First-principles data

Formula, Symmetry, Method, Remark, Result
NaVH3BP2O10, C2/c, hybrid DFT (HSE06), -, electronic permittivity 2.71; refractive index 1.65; birefringence 0.066; reflectance below the gap 0.059; electronic polarisability 15.2 Å³ per formula unit
rhombohedral Te₂Se, R3m, r2SCAN and r2SCAN+rVV10, -, electronic permittivity 22.4; ionic permittivity 66.9; refractive index 4.73; birefringence 1.589; reflectance below the gap 0.424; electronic polarisability 19.4 Å³ per formula unit
tetragonal Hf₃ZrO₈, I4̄2m, hybrid DFT (HSE06), -, electronic permittivity 4.45; refractive index 2.11; birefringence 0.095; reflectance below the gap 0.127; electronic polarisability 17.1 Å³ per formula unit
monoclinic BaSO₃, Pm, DFT (r2SCAN), -, electronic permittivity 2.94; ionic permittivity 5.54; refractive index 1.71; birefringence 0.040; reflectance below the gap 0.069; electronic polarisability 7.82 Å³ per formula unit
orthorhombic ThSe₂, Pnma, r2SCAN and r2SCAN+rVV10, -, electronic permittivity 9.88; ionic permittivity 16.8; refractive index 3.14; birefringence 0.023; reflectance below the gap 0.268; electronic polarisability 13.6 Å³ per formula unit
tetragonal Bi₂CuO₄, I4cm, r2SCAN and HSE06, -, electronic permittivity 5.34; ionic permittivity 6.95; refractive index 2.31; birefringence 0.019; reflectance below the gap 0.157; electronic polarisability 15.3 Å³ per formula unit
orthorhombic CoGa₂O₄, Imma, hybrid DFT (HSE06), -, electronic permittivity 3.90
rhombohedral Na₂SnGeBr₆, R3, DFT (r2SCAN), -, electronic permittivity 3.92
caoxite (CaC₂O₄·3H₂O), -, hybrid DFT (HSE06), -, electronic permittivity 2.29; refractive index 1.51; birefringence 0.073; reflectance below the gap 0.042; electronic polarisability 11.1 Å³ per formula unit
orthorhombic LiO₂, Pbca, hybrid DFT (HSE06), -, electronic permittivity 2.50; refractive index 1.58; birefringence 0.135; reflectance below the gap 0.051; electronic polarisability 2.28 Å³ per formula unit
triclinic AuIrF₆, P1̄, hybrid DFT (HSE06), -, electronic permittivity 3.88; refractive index 1.97; birefringence 0.513; reflectance below the gap 0.107; electronic polarisability 13.3 Å³ per formula unit
Cs2UO4, I4/mmm, DFT (r2SCAN), -, electronic permittivity 3.80; ionic permittivity 8.15; refractive index 1.95; birefringence 0.205; reflectance below the gap 0.104; electronic polarisability 16.7 Å³ per formula unit
LaAs3O9, C2221, hybrid DFT (HSE06), -, electronic permittivity 2.87; refractive index 1.69; birefringence 0.072; reflectance below the gap 0.066; electronic polarisability 18.5 Å³ per formula unit
rhombohedral Sr₃Mn₂O₈, R3̄m, hybrid DFT (HSE06), -, electronic permittivity 3.72; refractive index 1.93; birefringence 0.002; reflectance below the gap 0.101; electronic polarisability 20.2 Å³ per formula unit
hexagonal Y₄MnOS₆, P6₃mc, hybrid DFT (HSE06), -, electronic permittivity 6.46; refractive index 2.54; birefringence 0.036; reflectance below the gap 0.190; electronic polarisability 36.1 Å³ per formula unit
rhombohedral Na₃Mg₆Al(PO₄)₆, R3̄c, DFT (r2SCAN), -, "electronic permittivity 2.69; lowest optical vibration 78 cm⁻¹; highest vibration at Γ, with the longitudinal shift 1149 cm⁻¹; polar coupling factor 1/ε∞ − 1/ε0 0.295"
FeSnWO6, C2/c, r2SCAN+U and HSE06, -, electronic permittivity 5.33; ionic permittivity 18.1; refractive index 2.31; birefringence 0.326; reflectance below the gap 0.157; electronic polarisability 14.3 Å³ per formula unit
monoclinic TlAlF₄, C2/c, hybrid DFT (HSE06), -, electronic permittivity 2.69; refractive index 1.64; birefringence 0.108; reflectance below the gap 0.059; electronic polarisability 7.04 Å³ per formula unit
tetragonal Ag₂CuVTe₄, P4̄2m, hybrid DFT (HSE06), -, electronic permittivity 7.86; refractive index 2.80; birefringence 0.165; reflectance below the gap 0.225; electronic polarisability 38.7 Å³ per formula unit
hexagonal CsVCl₃, P6₃/mmc, hybrid DFT (HSE06), -, electronic permittivity 2.99; refractive index 1.73; birefringence 0.104; reflectance below the gap 0.071; electronic polarisability 12.8 Å³ per formula unit
tetragonal Sn₂O(SO₄), P4̄2₁c, DFT (r2SCAN), -, electronic permittivity 3.51; ionic permittivity 13.2; refractive index 1.87; birefringence 0.010; reflectance below the gap 0.093; electronic polarisability 14.7 Å³ per formula unit
monoclinic Ag₃MgF₇, C2/m, hybrid DFT (HSE06), -, electronic permittivity 3.21; refractive index 1.79; birefringence 0.210; reflectance below the gap 0.080; electronic polarisability 14.9 Å³ per formula unit
monoclinic SrCa₄O₅, C2/m, r2SCAN0, -, "electronic permittivity 3.22; lowest optical vibration at Γ 135 cm⁻¹; highest vibration at Γ, with the longitudinal shift 573 cm⁻¹"
W3MoSe4S4, P3m1, hybrid DFT (HSE06), -, electronic permittivity 11.2; refractive index 3.34; birefringence 1.342; reflectance below the gap 0.291; electronic polarisability 42.8 Å³ per formula unit
hexagonal Sm₃NiAlS₇, P6₃, r2SCAN and HSE06, -, electronic permittivity 6.38; ionic permittivity 8.21; refractive index 2.53; birefringence 0.027; reflectance below the gap 0.187; electronic polarisability 38.9 Å³ per formula unit
BiCrO4F, C2/m, DFT (r2SCAN), -, electronic permittivity 4.28; ionic permittivity 17.7; refractive index 2.07; birefringence 0.111; reflectance below the gap 0.121; electronic polarisability 14.0 Å³ per formula unit
orthorhombic KNOF₂, Pnma, hybrid DFT (HSE06), -, electronic permittivity 2.18; refractive index 1.48; birefringence 0.106; reflectance below the gap 0.037; electronic polarisability 5.28 Å³ per formula unit
orthorhombic Ca₂In₂O₅, Pnma, DFT (r2SCAN), -, electronic permittivity 3.90; ionic permittivity 9.08; refractive index 1.97; birefringence 0.030; reflectance below the gap 0.107; electronic polarisability 15.0 Å³ per formula unit
orthorhombic AgTaO₂(SeO₃), Pbcm, DFT (r2SCAN), has imaginary modes, electronic permittivity 4.35; refractive index 2.09; birefringence 0.093; reflectance below the gap 0.124; electronic polarisability 14.4 Å³ per formula unit; highest polar longitudinal frequency 1020 cm-1
trigonal TaNbVO₆, P3̄1c, r2SCAN+U and HSE06, -, electronic permittivity 7.25; ionic permittivity 164; refractive index 2.69; birefringence 0.195; reflectance below the gap 0.210; electronic polarisability 16.2 Å³ per formula unit